Computed values

[DFT (r2SCAN)] zinc-blende ZnSe: volume of the unit cell (Z = 4) = 181.8 Å³, volume per atom = 22.73 Å³
[AM05] NbWNiAl3 (R3m): cell volume V (hexagonal axes, 18 atoms) = 252.4 Å³
[r²SCAN+rVV10] IrO(AsO4) (Pnma, No. 62): conventional cell volume = 350.3 Å³, number of atoms in the cell = 28
[optB86b-vdW] Cr2(SO4)3 (chromic sulfate) (R-3, No. 148): unit-cell volume (hexagonal axes, Z = 6) = 1259 Å³, volume per atom = 12.34 Å³
[DFT (r2SCAN)] In4NAs2Bi (R3m): cell volume (hexagonal axes, 24 atoms) = 651.5 Å³
[r²SCAN+rVV10] TiTeSe (P-3m1, No. 164): conventional cell volume = 150.1 Å³, number of formula units Z = 2
[r²SCAN+rVV10] InPbIO6 (P312, No. 149): unit-cell volume = 131.6 Å³, number of formula units Z = 1
[DFT (r2SCAN)] CrZrAs2 (P-3m1, No. 164): cell volume (Z = 1) = 75.10 Å³
[DFT (r2SCAN)] Ga3P4H3 (Cm, No. 8): unit cell volume (20 atoms) = 340.8 Å³, volume per atom = 17.04 Å³
[Tersoff (force field)] GeSi5 (C222): cell volume (Z = 4) = 490.5 Å³
[DFT (r2SCAN)] NaMg15Hf15CrB64 (P6/mmm): cell volume V (Z = 1) = 940.8 Å³
[hybrid DFT (HSE06)] Ge5STe4 (R3m, No. 160) (remark: doubtful: two programs disagree under PBEsol): cell volume (hexagonal axes) = 1101 Å³, number of formula units Z = 3, volume per atom = 36.70 Å³
[r²SCAN+D3(BJ)] GaF (gallium monofluoride) (Imma, No. 74): conventional cell volume (Z = 4) = 132.0 Å³
[MS-PBEl] HfNbZnC (P-3m1, No. 164): unit cell volume = 122.9 Å³, number of atoms in the cell = 8
[LAK] NiAs2 (nickel diarsenide) (C2/c, No. 15): cell volume (12 atoms) = 228.3 Å³, volume per atom = 19.02 Å³
[DFT (r2SCAN)] RbBa3Ca12Nb16O48 (Pm, No. 6): volume of the unit cell (Z = 1) = 1014 Å³
[r²SCAN+rVV10] BaLa5Ni4B4ON5 (P4/mmm, No. 123): unit cell volume = 283.6 Å³, number of atoms in the cell = 20
[DFT (PBEsol)] MgCdO2 (R-3m, No. 166): cell volume V (hexagonal axes, 12 atoms) = 133.8 Å³
[hybrid DFT (HSE06)] Ca2Co3Au (R-3m): unit cell volume (hexagonal axes) = 333.3 Å³, number of formula units Z = 3
[r²SCAN+U] NiMn2O6 (P-31m): unit cell volume (9 atoms) = 85.14 Å³, volume per atom = 9.460 Å³
[hybrid DFT (HSE06)] InGe2 (C2/m) (remark: doubtful): unit cell volume (Z = 2) = 127.7 Å³
[DFT (r2SCAN)] FeInO2F2 (I41md): volume of the conventional unit cell = 291.4 Å³, number of formula units Z = 4
[DFT (r2SCAN)] La3Ru8B6 (Fmmm, No. 69): volume of the unit cell (68 atoms) = 954.0 Å³, volume per atom = 14.03 Å³
[r²SCAN+U] MnCrO3 (Ibca, No. 73): unit-cell volume = 824.0 Å³, number of atoms in the cell = 80
[PET-OMat-S (machine-learned potential)] ZrSi2N4 (Pm, No. 6): unit cell volume (Z = 2) = 172.9 Å³, volume per atom = 12.35 Å³
[DFT (r2SCAN)] LuVO3 (Pnma, No. 62): unit cell volume = 217.6 Å³, number of formula units Z = 4, volume per atom = 10.88 Å³
[DFT (r2SCAN)] TlV2S4 (Imm2, No. 44): unit cell volume = 294.0 Å³, number of atoms in the cell = 14
[r²SCAN+rVV10] wurtz-stannite Ag2HgGeS4 (Pmn21): cell volume V = 363.5 Å³, number of formula units Z = 2, volume per atom = 22.72 Å³
[DFT (r2SCAN)] CdMnSn2O6 (R3): unit cell volume (hexagonal axes) = 374.7 Å³, number of formula units Z = 3, volume per atom = 12.49 Å³
[DFT (r2SCAN)] Cs2NaTaSe4 (I-42m): unit cell volume (Z = 2) = 569.8 Å³
[DFT (r2SCAN)] HgSe (mercuric selenide) (R3m, No. 160): unit cell volume (hexagonal axes) = 534.9 Å³, number of atoms in the cell = 18, volume per atom = 29.72 Å³
[r²SCAN+rVV10] PbGeS2 (P21/c): volume of the unit cell = 379.5 Å³, number of formula units Z = 4